At the PET-OMat-S (machine-learned potential) level, the sodium yttrium osmium hydride NaYOsH$_6$ [F$\bar{4}$3m, cubic] (at 8 gigapascals) shows a min. optical phonon freq. at Γ (imag. as negative) of 168.6 cm-1.
According to LDA, alpha-AgGaO2 [R-3m] (+4.5% shear strain between [11-20] and [0001]) has a min. optical phonon freq. at Γ (imag. as negative) of 82.29 cm-1.
At the PET-OMAD-S (machine-learned potential) level, the barium zirconium tungsten nitride BaZrWN$_4$ [P2$_1$/m, monoclinic] shows a min. optical phonon freq. at Γ (imag. as negative) of -47.79 cm-1.
At the r2SCAN level, the copper mercury gallium selenide CuHg$_2$GaSe$_4$ [I$\bar{4}$, tetragonal] (shear strain of +0.75% between the [110] and [001] directions) shows a min. optical phonon freq. at Γ (imag. as negative) of 28.73 cm-1.
At the EAM (force field) level, TiAg [P4/mmm] shows a min. optical phonon freq. at Γ (imag. as negative) of 138.6 cm-1.
According to PBEsol, TeO2 [Fdd2] (+3% shear strain between [100] and [010]) (remark: doubtful: it relaxed to a cell whose proportions differ from the given one's by over 8%) has a min. optical phonon freq. at Γ (imag. as negative) of 139.2 cm-1.
At the PBEsol level, the magnesium lead tin sulfide MgPb$_3$Sn$_2$S$_6$ [P3m1, trigonal] shows a min. optical phonon freq. at Γ (imag. as negative) of 31.72 cm-1.
At the vdW-DF-C09 level, intermetallic PtCu$_2$Al [F$\bar{4}$3m, cubic] shows a min. optical phonon freq. at Γ (imag. as negative) of 132.1 cm-1.
According to HSE06, intermetallic NaIn$_3$ [I4/mmm, tetragonal] has a min. optical phonon freq. at Γ (imag. as negative) of 69.86 cm-1.
At the r2SCAN level, the hafnium lead oxide HfPb$_2$O$_6$ [P$\bar{3}$1m, trigonal] shows a min. optical phonon freq. at Γ (imag. as negative) of 41.45 cm-1, a direction-averaged optical dielectric constant of 5.597 and a zero-frequency electronic refractive index (directional average) of 2.366.
According to PBEsol, L12 CrCo$_3$ has a min. optical phonon freq. at Γ (imag. as negative) of 191.7 cm-1.
At the PBEsol level, Hf2BAs [Cmcm] shows a min. optical phonon freq. at Γ (imag. as negative) of 65.45 cm-1.
According to r2SCAN, CuAl$_3$As$_2$Se$_2$ [P$\bar{4}$m2, tetragonal] (same cell size and shape as CuAl$_3$As$_2$Te$_2$) has a min. optical phonon freq. at Γ (imag. as negative) of 57.87 cm-1.
At the MACE-MPA-0 (machine-learned potential) level, strontium carbonate (SrCO$_3$) [Imm2, orthorhombic] shows a min. optical phonon freq. at Γ (imag. as negative) of 110.7 cm-1.
According to rigid-ion Morse (force field), ZnO [R3m] has a min. optical phonon freq. at Γ (imag. as negative) of 62.78 cm-1.
According to PBEsol, the palladium platinum telluride PdPt$_3$Te$_4$ [C2/m, monoclinic] has a min. optical phonon freq. at Γ (imag. as negative) of 44.58 cm-1.
According to MACE-MPA-0 (machine-learned potential), Hf3Si2 [P4/mbm] has a min. optical phonon freq. at Γ (imag. as negative) of 79.25 cm-1.
According to PET-OMAD-S (machine-learned potential), intermetallic Nb$_2$Mo$_4$IrPt [Pm, monoclinic] has a min. optical phonon freq. at Γ (imag. as negative) of 87.21 cm-1.
At the GFN1-xTB (tight binding) level, SiGe [P-6m2] (+2.4% shear strain between [0001] and [11-20]) shows a min. optical phonon freq. at Γ (imag. as negative) of 49.73 cm-1.
At the LDA level, NbNiSn [F-43m] shows a min. optical phonon freq. at Γ (imag. as negative) of 199.4 cm-1.
At the PET-OMAD-S (machine-learned potential) level, the strontium calcium hafnium nitride SrCaHf$_2$N$_4$ [P4mm, tetragonal] shows a min. optical phonon freq. at Γ (imag. as negative) of -63.13 cm-1.
At the r2SCAN level, corundum-type indium(III) sulfide (shear strain of +1.5% between the [0001] and [1$\bar{1}$00] directions) shows a min. optical phonon freq. at Γ (imag. as negative) of 64.81 cm-1.
According to PBEsol, the lead selenide Pb$_3$Se$_4$ [C2/m, monoclinic] (same cell size and shape as Sn$_3$Se$_4$) has a min. optical phonon freq. at Γ (imag. as negative) of 41.50 cm-1.
According to SG4, CsAgSe [P4/nmm] has a min. optical phonon freq. at Γ (imag. as negative) of 28.98 cm-1.
At the MACE-MPA-0+D3(BJ) (machine-learned potential) level, Ag$_2$Zn$_2$TeO$_6$ [C2/m, monoclinic] (at 4 gigapascals) shows a min. optical phonon freq. at Γ (imag. as negative) of 34.37 cm-1.
According to LDA, nickel diselenide (NiSe$_2$) [P$\bar{3}$m1, trigonal] has a min. optical phonon freq. at Γ (imag. as negative) of 120.6 cm-1.
At the PBEsol level, Be$_2$Al$_2$Si$_2$P$_5$N [P1, triclinic] (uniaxially strained by -1.2% along [100]) shows a min. optical phonon freq. at Γ (imag. as negative) of 116.1 cm-1.
At the r2SCAN level, ScTlGeI$_6$ [P312, trigonal] shows a min. optical phonon freq. at Γ (imag. as negative) of 19.75 cm-1, a direction-averaged optical dielectric constant of 5.349 and a zero-frequency electronic refractive index (directional average) of 2.313.
At the PET-OMAD-S (machine-learned potential) level, the calcium copper phosphide CaCu$_4$P$_2$ [R$\bar{3}$m, rhombohedral] (-0.5% isotropic strain within the (0001) plane) shows a min. optical phonon freq. at Γ (imag. as negative) of 89.15 cm-1.
According to r2SCAN, the gallium yttrium nitride GaY$_4$N$_5$ [Imm2, orthorhombic] has a min. optical phonon freq. at Γ (imag. as negative) of 80.62 cm-1, a direction-averaged optical dielectric constant of 6.160 and a zero-frequency electronic refractive index (directional average) of 2.482.
At the PET-MAD-S 1.6 (machine-learned potential) level, InGaAl3N5 [R3m] shows a min. optical phonon freq. at Γ (imag. as negative) of 75.79 cm-1, an orientation-averaged phonon thermal conductivity at 300 K of 80.31 W m-1 K-1, a κ$_{ph}$(300 K) perpendicular to the c axis of 106.2 W m-1 K-1, a c-axis phonon thermal conductivity κ$_{ph}$ at T = 300 K of 28.60 W m-1 K-1 and a Tr(κ$_L$)/3 at 300 K with zero isotopic mass variance of 84.18 W m-1 K-1.
According to r²SCAN+D3(BJ)-ATM, the indium gallium aluminum oxide InGa$_2$AlO$_6$ [R$\bar{3}$, rhombohedral] (+1.5% isotropic strain within the (0001) plane) has a min. optical phonon freq. at Γ (imag. as negative) of 117.6 cm-1, a direction-averaged optical dielectric constant of 3.797, a zero-frequency electronic refractive index (directional average) of 1.948 and a birefringence Δn (n$_e$ − n$_o$) of -0.170.